Computed values

With HSE06, we obtain for Ruddlesden–Popper TiNdNaO4 (#129) (remark: 4f levels left out) a calculated least direct gap of 4.34 eV.